Computed values

| crystal | symmetry | functional | energy at which direct absorption first reaches 1 per micrometre [eV] | calculated onset–gap separation (E_onset − E_gap) [eV] | energy at which direct absorption first reaches 10 per micrometre [eV] | direct absorption coefficient at 589 nm [per μm] | limiting efficiency of a 0.5-micrometre-thick solar cell based on the direct absorption spectrum [%] |
|---|---|---|---|---|---|---|---|
| CaBiInCl6 | P-31c | r2SCAN+rVV10 shifted to the HSE06 gap | 3.76 | 0.06 | 3.90 | 0.00 | 0.4 |
| Pb7Br2F12 | P-6 | r2SCAN shifted to the HSE06 gap+SOC | 4.74 | 0.06 | 4.93 | 0.00 | 0.0 |
| BaZnCm2O5 | I4/mcm | r2SCAN shifted to the HSE06 gap | 4.83 | 0.35 | 5.03 | 0.00 | 0.0 |
| Rb4GeSiO6 | Cm | r2SCAN shifted to the HSE06 gap | 5.83 | 0.70 | 6.61 | 0.00 | 0.0 |
| KBaB5O9 | P21/c | r2SCAN shifted to the HSE06 gap | 7.27 | 0.62 | 8.21 | 0.00 | 0.0 |
| Cd(SO2)2(AsF6)2 | Fdd2 | r2SCAN shifted to the HSE06 gap | 5.11 | 0.04 | 6.34 | 0.00 | 0.0 |
| C8H16N2O6S | C2/c | r2SCAN+rVV10 shifted to the HSE06 gap | 4.26 | 0.00 | 4.27 | 0.00 | 0.0 |
| delta-cesium lead iodide | Pnma | r2SCAN+rVV10 shifted to the HSE06 gap | 3.29 | 0.09 | 3.94 | 0.00 | 2.2 |
| Ca3Fe2O6 | I4/mmm | r2SCAN+U shifted to the HSE06 gap | 3.80 | 0.36 | 3.96 | 0.00 | 0.3 |
| C20H24CdCl2N8 | P-1 | r2SCAN+rVV10 shifted to the HSE06 gap | 3.78 | 0.01 | 3.95 | 0.00 | 0.3 |
| Na2LiCeF8 | P2/m | r2SCAN shifted to the HSE06 gap | 4.33 | 0.01 | 4.36 | 0.00 | 0.0 |
| C20H13Cl2N3 | P-1 | r2SCAN+rVV10 shifted to the HSE06 gap | 4.02 | 0.09 | 4.06 | 0.00 | 0.0 |
| BaZn2(BO3)2 | P-1 | r2SCAN shifted to the HSE06 gap | 5.56 | 0.56 | 6.82 | 0.00 | 0.0 |
| CsInGeCl6 | P312 | r2SCAN+rVV10 shifted to the HSE06 gap | 4.16 | 0.22 | 5.15 | 0.00 | 0.0 |
| K5Na(S2O6)2Cl2 | P4/mnc | r2SCAN shifted to the HSE06 gap | 7.13 | 0.01 | 7.27 | 0.00 | 0.0 |
| Rb2CeW3O12 | R-3m | r2SCAN shifted to the HSE06 gap | 3.72 | 0.39 | 3.98 | 0.00 | 0.6 |